Computed values

formula  symmetry  functional  result
Al3NiSc4  P4/mmm  DFT-r2SCAN  principal EFG component Vzz at the Ni site -0.55 ×10²¹ V/m²; EFG asymmetry parameter η at the Ni site 0.00; Ni quadrupolar coupling constant CQ (absolute value) 2.15 MHz; Ni NQR frequency ν_NQR (highest line) 1.07 MHz
FeIn2S4  I-42m  r2SCAN+rVV10  principal EFG component Vzz at the Fe site 15.9 ×10²¹ V/m²; EFG asymmetry parameter η at the Fe site 0.00; principal EFG component Vzz at the In site -0.55 ×10²¹ V/m²; EFG asymmetry parameter η at the In site 0.05; In quadrupolar coupling constant CQ (absolute value) 10.3 MHz; In NQR frequency ν_NQR (highest line) 1.71 MHz
Ge4La12S28Sn  P1  DFT-r2SCAN  principal EFG component Vzz at the Sn site 1.71 ×10²¹ V/m²; EFG asymmetry parameter η at the Sn site 0.31
Ce2K3Se6Zr  C2/m  r2SCAN+rVV10  principal EFG component Vzz at the Zr site 5.35 ×10²¹ V/m²; EFG asymmetry parameter η at the Zr site 0.44; Zr quadrupolar coupling constant CQ (absolute value) 22.8 MHz; Zr NQR frequency ν_NQR (highest line) 6.60 MHz
Nb6RuZn  Pm-3  DFT-r2SCAN  principal EFG component Vzz at the Nb site 12.0 ×10²¹ V/m²; EFG asymmetry parameter η at the Nb site 0.71; Nb quadrupolar coupling constant CQ (absolute value) 92.9 MHz; Nb NQR frequency ν_NQR (highest line) 14.8 MHz; principal EFG component Vzz at the Ru site 0.00 ×10²¹ V/m²; principal EFG component Vzz at the Zn site 0.00 ×10²¹ V/m²
Cs2HgZn2Cl6  P-1  r2SCAN+rVV10  principal EFG component Vzz at the Cs site 2.92 ×10²¹ V/m²; EFG asymmetry parameter η at the Cs site 0.73; Cs quadrupolar coupling constant CQ (absolute value) 0.242 MHz; Cs NQR frequency ν_NQR (highest line) 0.049 MHz; principal EFG component Vzz at the Zn site -5.63 ×10²¹ V/m²; EFG asymmetry parameter η at the Zn site 0.79
Th2BeSiC  P21/m  DFT-r2SCAN  principal EFG component Vzz at the C site -0.81 ×10²¹ V/m²; EFG asymmetry parameter η at the C site 0.69
Bi2CoZr6  P-62m  DFT-r2SCAN  principal EFG component Vzz at the Co site 8.12 ×10²¹ V/m²; EFG asymmetry parameter η at the Co site 0.00; Co quadrupolar coupling constant CQ (absolute value) 82.5 MHz; Co NQR frequency ν_NQR (highest line) 17.7 MHz; principal EFG component Vzz at the Bi site 2.35 ×10²¹ V/m²; EFG asymmetry parameter η at the Bi site 0.00
SrCoGe2  Cmcm  DFT-r2SCAN  principal EFG component Vzz at the Sr site 1.77 ×10²¹ V/m²; EFG asymmetry parameter η at the Sr site 0.48; Sr quadrupolar coupling constant CQ (absolute value) 13.0 MHz; Sr NQR frequency ν_NQR (highest line) 2.13 MHz; principal EFG component Vzz at the Co site 1.44 ×10²¹ V/m²; EFG asymmetry parameter η at the Co site 0.15
Th3P4-type Sb4Th3  -  r2SCAN+rVV10  principal EFG component Vzz at the Th site 1.94 ×10²¹ V/m²; EFG asymmetry parameter η at the Th site 0.00; Th quadrupolar coupling constant CQ (absolute value) 146 MHz; Th NQR frequency ν_NQR (highest line) 43.7 MHz; principal EFG component Vzz at the Sb site -3.06 ×10²¹ V/m²; EFG asymmetry parameter η at the Sb site 0.00
Pt3Te2  C2/c  DFT-r2SCAN  principal EFG component Vzz at the Te site 7.02 ×10²¹ V/m²; EFG asymmetry parameter η at the Te site 0.78
Al3CoSc3Si2  P-62m  DFT-r2SCAN  principal EFG component Vzz at the Sc site 1.06 ×10²¹ V/m²; EFG asymmetry parameter η at the Sc site 0.30; Sc quadrupolar coupling constant CQ (absolute value) 5.62 MHz; Sc NQR frequency ν_NQR (highest line) 1.19 MHz; principal EFG component Vzz at the Co site 2.21 ×10²¹ V/m²; EFG asymmetry parameter η at the Co site 0.00
Ba2CaMg16  R3m  DFT-r2SCAN  principal EFG component Vzz at the Ca site 1.76 ×10²¹ V/m²; EFG asymmetry parameter η at the Ca site 0.00; Ca quadrupolar coupling constant CQ (absolute value) 1.74 MHz; Ca NQR frequency ν_NQR (highest line) 0.373 MHz
BaCa2Ge2Zn2  R-3m  DFT-r2SCAN  principal EFG component Vzz at the Ba site -3.74 ×10²¹ V/m²; EFG asymmetry parameter η at the Ba site 0.00; Ba quadrupolar coupling constant CQ (absolute value) 21.4 MHz; Ba NQR frequency ν_NQR (highest line) 10.7 MHz; principal EFG component Vzz at the Ca site 1.65 ×10²¹ V/m²; EFG asymmetry parameter η at the Ca site 0.00
MoS8V4  P63/mmc  DFT-r2SCAN  principal EFG component Vzz at the Mo site 0.73 ×10²¹ V/m²; EFG asymmetry parameter η at the Mo site 0.76; Mo quadrupolar coupling constant CQ (absolute value) 0.388 MHz; Mo NQR frequency ν_NQR (highest line) 0.107 MHz
As2MgZr  R-3m  DFT-r2SCAN  principal EFG component Vzz at the Mg site 0.17 ×10²¹ V/m²; EFG asymmetry parameter η at the Mg site 0.00; Mg quadrupolar coupling constant CQ (absolute value) 0.826 MHz; Mg NQR frequency ν_NQR (highest line) 0.248 MHz; principal EFG component Vzz at the Zr site -1.48 ×10²¹ V/m²; EFG asymmetry parameter η at the Zr site 0.00
Al2CNV4  P-3m1  DFT-r2SCAN  principal EFG component Vzz at the N site 0.03 ×10²¹ V/m²
CuMg3Rh3Zn2  P-62m  DFT-r2SCAN  principal EFG component Vzz at the Cu site 4.54 ×10²¹ V/m²; EFG asymmetry parameter η at the Cu site 0.00; Cu quadrupolar coupling constant CQ (absolute value) 24.2 MHz; Cu NQR frequency ν_NQR (highest line) 12.1 MHz; principal EFG component Vzz at the Zn site 1.70 ×10²¹ V/m²; EFG asymmetry parameter η at the Zn site 0.00
RhRuSb6  C2/m  r2SCAN+rVV10  principal EFG component Vzz at the Ru site 3.82 ×10²¹ V/m²; EFG asymmetry parameter η at the Ru site 0.13; Ru quadrupolar coupling constant CQ (absolute value) 42.5 MHz; Ru NQR frequency ν_NQR (highest line) 12.7 MHz; principal EFG component Vzz at the Rh site 2.06 ×10²¹ V/m²; EFG asymmetry parameter η at the Rh site 0.24
CoZn4Zr  Pmma  DFT-r2SCAN  principal EFG component Vzz at the Zr site -1.98 ×10²¹ V/m²; EFG asymmetry parameter η at the Zr site 0.06; Zr quadrupolar coupling constant CQ (absolute value) 8.41 MHz; Zr NQR frequency ν_NQR (highest line) 2.52 MHz; principal EFG component Vzz at the Co site 4.59 ×10²¹ V/m²; EFG asymmetry parameter η at the Co site 0.05
Sc3O3Se  R-3  DFT-r2SCAN  principal EFG component Vzz at the Sc site 1.80 ×10²¹ V/m²; EFG asymmetry parameter η at the Sc site 0.54; Sc quadrupolar coupling constant CQ (absolute value) 9.60 MHz; Sc NQR frequency ν_NQR (highest line) 2.00 MHz; principal EFG component Vzz at the O site -1.77 ×10²¹ V/m²; EFG asymmetry parameter η at the O site 0.48
AlPt5Si  P4/mmm  DFT-r2SCAN  principal EFG component Vzz at the Al site -0.05 ×10²¹ V/m²; EFG asymmetry parameter η at the Al site 0.00; Al quadrupolar coupling constant CQ (absolute value) 0.171 MHz; Al NQR frequency ν_NQR (highest line) 0.051 MHz; EFG asymmetry parameter η at the Si site 0.00
NASICON-type AgO12P3Zr2  -  DFT-r2SCAN  principal EFG component Vzz at the Ag site -3.57 ×10²¹ V/m²; EFG asymmetry parameter η at the Ag site 0.00; principal EFG component Vzz at the Zr site -0.72 ×10²¹ V/m²; EFG asymmetry parameter η at the Zr site 0.00; Zr quadrupolar coupling constant CQ (absolute value) 3.05 MHz; Zr NQR frequency ν_NQR (highest line) 0.916 MHz
MgTe  P63/mmc  r2SCAN+rVV10  principal EFG component Vzz at the Mg site -0.065 ×10²¹ V/m²; EFG asymmetry parameter η at the Mg site 0.00; Mg quadrupolar coupling constant CQ (absolute value) 0.314 MHz; Mg NQR frequency ν_NQR (highest line) 0.094 MHz
GePd2Sr  R-3m  DFT-r2SCAN  principal EFG component Vzz at the Sr site -7.66 ×10²¹ V/m²; EFG asymmetry parameter η at the Sr site 0.00; Sr quadrupolar coupling constant CQ (absolute value) 56.5 MHz; Sr NQR frequency ν_NQR (highest line) 9.41 MHz; principal EFG component Vzz at the Pd site 9.68 ×10²¹ V/m²; EFG asymmetry parameter η at the Pd site 0.00
BKSe3Tl2  P21/m  r2SCAN+rVV10  principal EFG component Vzz at the B site 2.10 ×10²¹ V/m²; EFG asymmetry parameter η at the B site 0.11; B quadrupolar coupling constant CQ (absolute value) 2.06 MHz; B NQR frequency ν_NQR (highest line) 1.03 MHz
NbO6TiY  P21/c  DFT-r2SCAN  principal EFG component Vzz at the Nb site 7.71 ×10²¹ V/m²; EFG asymmetry parameter η at the Nb site 0.90; Nb quadrupolar coupling constant CQ (absolute value) 59.7 MHz; Nb NQR frequency ν_NQR (highest line) 9.26 MHz
CuAu3GaAl  P21/m  DFT-r2SCAN  principal EFG component Vzz at the Cu site -1.03 ×10²¹ V/m²; EFG asymmetry parameter η at the Cu site 0.72; Cu quadrupolar coupling constant CQ (absolute value) 5.48 MHz; Cu NQR frequency ν_NQR (highest line) 2.97 MHz; principal EFG component Vzz at the Ga site -3.19 ×10²¹ V/m²; EFG asymmetry parameter η at the Ga site 0.17
KRhAs2O7  P-1  DFT-r2SCAN  principal EFG component Vzz at the Rh site 2.44 ×10²¹ V/m²; EFG asymmetry parameter η at the Rh site 0.55
PdSe3Te  P-1  r2SCAN+rVV10  principal EFG component Vzz at the Te site -95.3 ×10²¹ V/m²; EFG asymmetry parameter η at the Te site 0.17
LaSnTe  I4/mmm  r2SCAN+rVV10  principal EFG component Vzz at the Te site -1.43 ×10²¹ V/m²; EFG asymmetry parameter η at the Te site 0.00
CaCo2O12Si4  C2  r2SCAN+U  principal EFG component Vzz at the Ca site 4.51 ×10²¹ V/m²; EFG asymmetry parameter η at the Ca site 0.19; Ca quadrupolar coupling constant CQ (absolute value) 4.45 MHz; Ca NQR frequency ν_NQR (highest line) 0.950 MHz